At the r2SCAN level, Cd3Sb2O8 (C2/m) shows an aa component of the lattice thermal conductivity tensor at 300 K (BTE with r2SCAN force constants) of 4.61 W/mK, a lattice thermal cond. κ_latt ∥ b (T = 300 K, r2SCAN, Boltzmann eq.) of 8.15 W/mK, a κ_L,c(300 K) from DFT (r2SCAN) + phonon BTE of 6.84 W/mK, a Λ at κ_cum/κ_L = 0.5 (r2SCAN phonon BTE, 300 K) of 41.3 nm, a Tr(κ_L)/3 of the isotopically pure material at 300 K (BTE, r2SCAN functional) of 6.63 W/mK and a four-phonon scattering rate of heat-carrying phonons normalized to their total rate at 300 K (Boltzmann equation, r2SCAN functional) of 6.1 %. According to r²SCAN+rVV10, SiAs (R-3m) has an E_above_hull of 15 meV atom⁻¹, an atomization energy per atom of 4.04 eV per atom and a ρ of 3.76 g cm⁻³. In the lab, SiAs (C2/m) shows a density of 3.76 g/cm³. According to MACE-MPA-0 (machine-learned potential), BaRhAg2 (R-3m) has an E_f of -0.05 eV per atom. At the r2SCAN level, Y5Ge3 (P6_3/mcm) shows a bulk modulus of 74 GPa. According to HSE06, alpha-TeO2 (P41212) (+1% biaxial strain in the (001) plane) has an electron band mass of 0.92 m₀. According to SCAN+rVV10, Ag4PtAu (P-3m1) (4 + 4 superlattice) has a calculated bandgap of 0.00 eV. According to r²SCAN+rVV10 with HSE06 band edges, the point defect O_Te in ordered Ba0.5Ca0.5Te2 (P4/nbm) (in the growth that favours it most) (remark: further charges may be stable) has a formation energy ΔE_f with the Fermi level at the center of the bandgap of 1.28 eV. At the HSE06 + SOC level, free holes in okayamalite (Ca2SiB2O7) (remark: The holes are so heavy that they may hop rather than move in bands, which the calculation assumes) shows a (PF/τ)_max (300 K) of 17 ×10¹⁰ W/(m K² s), a (PF/τ)_max (600 K) of 17 ×10¹⁰ W/(m K² s) and a (PF/τ)_max (900 K) of 18 ×10¹⁰ W/(m K² s). At the r2SCAN level, La2CoIr3P4 (P-4m2) shows an elastic constant C11 of 269 GPa, an elastic constant C12 of 116 GPa, an elastic constant C13 of 113 GPa, an elastic constant C33 of 270 GPa, an elastic constant C44 of 90.2 GPa and an elastic constant C66 of 61.4 GPa. According to r²SCAN + SOC, wurtzite CdS has an undoped electrical conductivity over relaxation time at 900 K of 0.00022 ×10¹⁸ per Ω m s. According to r2SCAN, Na2CuF4 (P2_1/c) has a √⟨u²⟩ per Cartesian component for Na at 0 K of 0.065 Å, a √⟨u²⟩ per Cartesian component for Cu at 0 K of 0.044 Å and a √⟨u²⟩ per Cartesian component for F at 0 K of 0.064 Å. According to r²SCAN, with independent particles, Pd5Si (C2/m) has a film k at 365 nm of 2.52 and a Re(ñ) of the film at 365 nm of 1.73.